Calculated properties

* neodymium oxytelluride (I4/mmm), temp. 600 K: r2SCAN meta-GGA frequency below which phonons contribute 50% of κL in 100 nm grains 85 cm⁻¹, frequency below which phonons contribute 90% of κL in 100 nm grains 404 cm⁻¹
* GeSi9 (R3m): r2SCAN meta-GGA cell parameter a 3.864 Å, length of lattice vector c 47.31 Å, ρ_calc 2.650 g/cm³, mean NN distance 2.359 Å
* RbK2CuSe2 (I4/mmm): DFT (PBEsol) (remark: doubtful) direction-averaged hole mass mh (harmonic mean) 3.538 m_0
* Ti2NbPt3 (Imma): r2SCAN meta-GGA log-log slope of magnetic moment versus volume 2.62, bulk modulus −V(∂P/∂V) 219 GPa
* W2CoB2 (Immm): r2SCAN meta-GGA ρ_calc 14.65 g/cm³, formation energy with respect to competing phases -17 meV atom⁻¹, energy of cohesion 7.03 eV per atom, electronic DOS g(EF) 0.47 per eV per atom
* BeSnP2 (I-42d), Li on Be's site, in the growth that favours it most: r2SCAN with HSE06 band edges formation energy at the VBM for charge state 0 1.61 eV, formation energy at the VBM for charge state -1 1.66 eV
* Mn5O8 (C2/m): r2SCAN+U net magnetization 0.7 μ_B/atom
* Er2Os3Ga10 (P4/mbm): r2SCAN meta-GGA intensity reflection coefficient at 450 nm 46 %, intensity reflection coefficient at 550 nm 46 %, intensity reflection coefficient at 633 nm 45 %, intensity reflection coefficient at 650 nm 45 %
* β-silicon nitride (P6_3/m), silicon–nitrogen divacancy (V_Si–V_N): HSE06 hybrid DFT (remark: v_Si(-4) may not be converged; v_Si can rearrange into a lower defect) complex binding energy (energy cost of separating the pair) for Fermi level at the conduction band minimum -1.01 eV
* Ti4MnCo3 (P4/mmm): r2SCAN meta-GGA g(EF) 0.46 per eV per atom
* gamma-LiFeO2 (I41/amd), at 300 K: r2SCAN+U wavenumber below which vibrational modes carry 50% of the heat current 77 cm⁻¹, wavenumber below which vibrational modes carry 90% of the heat current 305 cm⁻¹
* NiPtSi (P4/nmm): DFT (PBEsol) reflectance R at λ = 589 nm 51.43 %, refractive index at 589 nm 3.269, optical extinction coefficient at a wavelength of 589 nm 2.949, refractive index at 193 nm 2.015, optical extinction coefficient at a wavelength of 193 nm 1.994